DFT results

Q: What does r2SCAN give for Ta4Fe7Si6 (Im-3m)?
A: The energy above the ground-state hull is 104 meV per atom, the atomisation energy per atom is 5.78 eV per atom, the DOS at the Fermi level is 0.27 per eV per atom, the γ_band is 10.9 mJ/(mol K²), the volumetric mass density is 9.85 g/cm3 and the formation energy with SOC is -0.341 eV per atom.

Q: What does PET-OMAD-S (machine-learned potential) give for GaB3N4 (Cm)?
A: The coefficient of linear expansion at 300 K averaged over the three principal axes is 3.048 ppm/°C, the heat-capacity-weighted average of the mode Grüneisen parameters at 300 K is 0.999, the constant-pressure heat capacity at 300 K is 94.56 J/(mol K) and the standard entropy at 298.15 K is 57.920 J/(mol K).